At the r²SCAN+rVV10 level, Cs2Ta2Te3S3 in P2221, No. 17 shows a unit cell volume of 632.0 Å³, a number of formula units Z of 2 and a volume per atom of 31.60 Å³.
At the HSE06+D3 level, H2P2ZrO6 in P-3 shows a cell volume V of 141.5 Å³ and a number of atoms in the cell of 11.